Computed values

ferroelectric lithium tantalate in R3c, Ti-on-Li substitution, in the growth regime where the defect forms most readily by r2SCAN with HSE06 band edges → formation energy with the Fermi level at midgap -3.80 eV
Mo2InBi3O12 in C2/c, Bi antisite on the In site, in the growth regime where the defect forms most readily by r2SCAN with HSE06 band edges (remark: further charges may be stable) → formation energy with the Fermi level at midgap 0.36 eV
Sr2InNbO6 in P21/c, Sn on In's site, in the growth that favours it most by r2SCAN with HSE06 band edges → formation energy with the Fermi level at midgap -0.82 eV
ordered Hg0.25Cd0.75Te in P-4m2, Te vacancy, 2g site at (0, 0.5, 0.13), under growth conditions most favorable to the defect by r2SCAN+rVV10 with HSE06 band edges → formation energy with the Fermi level at midgap 1.32 eV